At the r²SCAN+D4 level, HgO [P41] shows a cell volume (8 atoms) of 136.4 Å³.